DFT results

When MgNi4P3 (space group P4/mmm, #123) is calculated with r2SCAN with the coupling to phonons, the linear specific heat coefficient γ_el (r2SCAN, incl. any SOC correction) is 13.16 mJ/(mol K²).

When ZrWMo (space group Imma, #74) is calculated with Eliashberg theory (on r2SCAN's linear response, with PBEsol's spin-orbit correction), the linear specific heat coefficient γ_el (r2SCAN, incl. any SOC correction) is 4.15 mJ/(mol K²), the anisotropic Migdal–Eliashberg critical temperature T_c (r²SCAN, SOC-corrected where applicable) is 0.0 K, the electron-phonon coupling constant is 0.25, the isotropic Migdal–Eliashberg critical temperature is 0.0 K, the product λ⟨ω²⟩ of EPC constant and mean square phonon frequency in r2SCAN, with any SOC correction is 105 meV² and the logarithmic average phonon frequency ω_log in r2SCAN, including any spin-orbit correction is 18.4 meV.

We ran r2SCAN with the coupling to phonons on Sr4GaSi3 (space group Pmm2, #25) and found that its linear specific heat coefficient γ_el (r2SCAN, incl. any SOC correction) is 5.36 mJ/(mol K²).

When Zr2TiC3 (space group Immm, #71) (spin-orbit: if heavy) is calculated with r2SCAN with the coupling to phonons, the linear specific heat coefficient γ_el (r2SCAN, incl. any SOC correction) is 2.37 mJ/(mol K²).

When Sn4Sb3 (space group R-3m) is calculated with Eliashberg theory (on r2SCAN's linear response, with PBEsol's spin-orbit correction), the linear specific heat coefficient γ_el (r2SCAN, incl. any SOC correction) is 7.35 mJ/(mol K²), the anisotropic Migdal–Eliashberg critical temperature T_c (r²SCAN, SOC-corrected where applicable) is 0.5 K, the electron-phonon coupling constant is 0.47, the isotropic Migdal–Eliashberg critical temperature is 0.5 K, the clean-limit London penetration depth (r2SCAN, with any spin-orbit correction) is 43 nm and the clean-limit coherence length (r2SCAN, with any SOC correction) is 2017 nm.

When Sr4Pt (space group Cmce) is calculated with Eliashberg theory (on r2SCAN's linear response, with PBEsol's spin-orbit correction), the linear specific heat coefficient γ_el (r2SCAN, incl. any SOC correction) is 7.66 mJ/(mol K²), the anisotropic Migdal–Eliashberg critical temperature T_c (r²SCAN, SOC-corrected where applicable) is 0.0 K, the electron-phonon coupling constant is 0.10, the isotropic Migdal–Eliashberg critical temperature is 0.0 K, the product λ⟨ω²⟩ of EPC constant and mean square phonon frequency in r2SCAN, with any SOC correction is 8 meV² and the logarithmic average phonon frequency ω_log in r2SCAN, including any spin-orbit correction is 7.1 meV.

We ran r2SCAN with the coupling to phonons on YSc2Zr2N5 (space group R-3m, #166) (spin-orbit: if heavy) and found that its linear specific heat coefficient γ_el (r2SCAN, incl. any SOC correction) is 6.39 mJ/(mol K²).

We ran Eliashberg theory (on r2SCAN's linear response, with PBEsol's spin-orbit correction) on BiIn2Se4 (space group Imma, #74) and found that its linear specific heat coefficient γ_el (r2SCAN, incl. any SOC correction) is 9.87 mJ/(mol K²), its anisotropic Migdal–Eliashberg critical temperature T_c (r²SCAN, SOC-corrected where applicable) is 5.7 K, its electron-phonon coupling constant is 1.13, its isotropic Migdal–Eliashberg critical temperature is 5.6 K, its r2SCAN Fermi-surface spread of the superconducting gap Δ_k, including any spin-orbit correction is 41 % and its clean-limit London penetration depth (r2SCAN, with any spin-orbit correction) is 98 nm.

When Sc4As3Te (space group Cmmm) is calculated with Eliashberg theory (on r2SCAN's linear response, with PBEsol's spin-orbit correction), the linear specific heat coefficient γ_el (r2SCAN, incl. any SOC correction) is 5.94 mJ/(mol K²), the anisotropic Migdal–Eliashberg critical temperature T_c (r²SCAN, SOC-corrected where applicable) is 0.0 K, the electron-phonon coupling constant is 0.18, the isotropic Migdal–Eliashberg critical temperature is 0.0 K, the product λ⟨ω²⟩ of EPC constant and mean square phonon frequency in r2SCAN, with any SOC correction is 103 meV² and the logarithmic average phonon frequency ω_log in r2SCAN, including any spin-orbit correction is 21.9 meV.

We ran r2SCAN with the coupling to phonons on BaZnGe3 (space group I4mm, #107) and found that its linear specific heat coefficient γ_el (r2SCAN, incl. any SOC correction) is 5.56 mJ/(mol K²).

We ran r2SCAN with the coupling to phonons on Pd4Se (space group P-421c) and found that its linear specific heat coefficient γ_el (r2SCAN, incl. any SOC correction) is 6.74 mJ/(mol K²).

When ScSe (space group P63/mmc) (spin-orbit: if heavy) is calculated with r2SCAN with the coupling to phonons, the linear specific heat coefficient γ_el (r2SCAN, incl. any SOC correction) is 3.78 mJ/(mol K²).

When Sc3GaN (space group Pm-3m, #221) is calculated with r2SCAN with the coupling to phonons, the linear specific heat coefficient γ_el (r2SCAN, incl. any SOC correction) is 6.10 mJ/(mol K²).

We ran Eliashberg theory (on r2SCAN's linear response, with PBEsol's spin-orbit correction) on Sc2PbS (space group R-3m, #166) and found that its linear specific heat coefficient γ_el (r2SCAN, incl. any SOC correction) is 15.85 mJ/(mol K²), its anisotropic Migdal–Eliashberg critical temperature T_c (r²SCAN, SOC-corrected where applicable) is 7.7 K, its electron-phonon coupling constant is 1.00, its isotropic Migdal–Eliashberg critical temperature is 7.4 K, its r2SCAN Fermi-surface spread of the superconducting gap Δ_k, including any spin-orbit correction is 57 % and its clean-limit London penetration depth (r2SCAN, with any spin-orbit correction) is 73 nm.

We ran r2SCAN with the coupling to phonons on TiVC2 (space group Pmmn, #59) (spin-orbit: if heavy) and found that its linear specific heat coefficient γ_el (r2SCAN, incl. any SOC correction) is 7.23 mJ/(mol K²).

We ran r2SCAN with the coupling to phonons on LiC5 (space group C2/m, #12) (spin-orbit: if heavy) and found that its linear specific heat coefficient γ_el (r2SCAN, incl. any SOC correction) is 3.19 mJ/(mol K²).

We ran r2SCAN with the coupling to phonons on Sc5O4N (space group I4/m, #87) (spin-orbit: if heavy) and found that its linear specific heat coefficient γ_el (r2SCAN, incl. any SOC correction) is 13.97 mJ/(mol K²).

When CaAu2Zn3 (space group P6/mmm, #191) is calculated with Eliashberg theory (on r2SCAN's linear response, with PBEsol's spin-orbit correction), the linear specific heat coefficient γ_el (r2SCAN, incl. any SOC correction) is 8.89 mJ/(mol K²), the anisotropic Migdal–Eliashberg critical temperature T_c (r²SCAN, SOC-corrected where applicable) is 2.6 K, the electron-phonon coupling constant is 0.65, the isotropic Migdal–Eliashberg critical temperature is 2.1 K, the r2SCAN Fermi-surface spread of the superconducting gap Δ_k, including any spin-orbit correction is 66 % and the clean-limit London penetration depth (r2SCAN, with any spin-orbit correction) is 39 nm.

When K3Ag (space group C2/m, #12) (spin-orbit: if heavy) is calculated with r2SCAN with the coupling to phonons, the linear specific heat coefficient γ_el (r2SCAN, incl. any SOC correction) is 6.44 mJ/(mol K²).

We ran r2SCAN with the coupling to phonons on La5N4H (space group C2/m, #12) and found that its linear specific heat coefficient γ_el (r2SCAN, incl. any SOC correction) is 11.91 mJ/(mol K²).

When Sc2TiC3 (space group P-3m1) (spin-orbit: if heavy) is calculated with r2SCAN with the coupling to phonons, the linear specific heat coefficient γ_el (r2SCAN, incl. any SOC correction) is 10.25 mJ/(mol K²).

We ran r2SCAN with the coupling to phonons on NaC6 (space group P2/m, #10) (spin-orbit: if heavy) and found that its linear specific heat coefficient γ_el (r2SCAN, incl. any SOC correction) is 8.28 mJ/(mol K²).

When Sc4GeTe3 (space group Cmmm, #65) is calculated with Eliashberg theory (on r2SCAN's linear response, with PBEsol's spin-orbit correction), the linear specific heat coefficient γ_el (r2SCAN, incl. any SOC correction) is 12.20 mJ/(mol K²), the anisotropic Migdal–Eliashberg critical temperature T_c (r²SCAN, SOC-corrected where applicable) is 0.0 K, the EPC constant λ (r2SCAN, SOC-corrected where applicable) is 0.27, the isotropic Eliashberg T_c (r2SCAN, SOC-corrected where applicable) is 0.0 K, the λ⟨ω²⟩ is 106 meV² and the logarithmic average phonon frequency ω_log in r2SCAN, including any spin-orbit correction is 16.7 meV.